Computed values

With MACE-MPA-0 (machine-learned potential), we obtain for Mg2ScNbO6 (P4/mmm) a cell volume V (10 atoms) of 129.4 Å³. With HSE, we obtain for CsGaTe2 (Ama2) a cell volume V (Z = 4) of 773.3 Å³ and a volume per atom of 48.33 Å³. Calculations on TiTaAlC (P-3m1) with r²SCAN yield a cell volume V (Z = 2) of 112.6 Å³. With r²SCAN, we obtain for CuCoTiSe4 (Imma) a cell volume V of 542.0 Å³ and a number of formula units Z of 4. Calculations on aluminum with r²SCAN yield a cell volume V of 63.20 Å³ and a number of atoms in the cell of 4. Calculations on LaIr2Si2 (I4/mmm) with GGA-PBEsol yield a cell volume V of 172.5 Å³ and a number of formula units Z of 2. With PBE+U, we obtain for Na8Ag6Ni2O9 (P-3) a cell volume V of 363.5 Å³ and a number of atoms in the cell of 25. With TM, we obtain for RuAlGa (Fdd2) a cell volume V of 329.5 Å³, a number of formula units Z of 8 and a volume per atom of 13.73 Å³. With SevenNet-0 (machine-learned potential), we obtain for RbMgCrF6 (P312) a cell volume V (9 atoms) of 152.7 Å³. With GGA-PBEsol, we obtain for B2NP (P-4m2) a cell volume V of 34.43 Å³ and a number of formula units Z of 1. With HISS+SOC, we obtain for WTiC2 (R-3m) a cell volume V (hexagonal axes, 12 atoms) of 118.9 Å³. With HSE, we obtain for Na2ThP2 (P-3m1) a cell volume V of 122.2 Å³ and a number of formula units Z of 1. Calculations on Sr3ZrRuO7 (I4mm) with SevenNet-l3i5 (machine-learned potential) yield a cell volume V of 349.8 Å³, a number of formula units Z of 2 and a volume per atom of 14.58 Å³. Calculations on Cr4CuTe8 (F-43m) with r²SCAN yield a cell volume V of 1366 Å³, a number of formula units Z of 4 and a volume per atom of 26.28 Å³. With r2SCAN+D3(BJ), we obtain for Mo3ReS8 (Pmm2) a cell volume V of 213.7 Å³, a number of atoms in the cell of 12 and a volume per atom of 17.81 Å³. With r2SCAN+rVV10, we obtain for CsLiY2S4 (Cmcm) a cell volume V (32 atoms) of 783.4 Å³ and a volume per atom of 24.48 Å³.